Q: What does r2SCAN+U give for CaTiP₂O₆ (P2₁, no. 4) (remark: the magnetic order is undecided)?
A: The net magnetic moment is 0.5 μB/formula unit.

Task: estimate the r2SCAN result for Ca₂SnGe₂ (P4/mbm, no. 127).
Answer: net magnetic moment 0.00 μB/formula unit